First-principles data

r2SCAN gives Mg2ZnO3 (Cc) (remark: signs depend on the cell's orientation) a piezoelectric constant e31 of 0.45 C/m2, a piezoelectric constant e32 of 0.45 C/m2, a piezoelectric constant e33 of -0.88 C/m2 and a piezoelectric constant e35 of 0.01 C/m2.
rVV10 predicts that Nb2Re2S7Te (Pm) (+1.5% uniaxial strain along [010], other dimensions held) (remark: doubtful: the gap is so narrow that the bands may be inverted) has an effective mass of electrons of 4.17 m₀.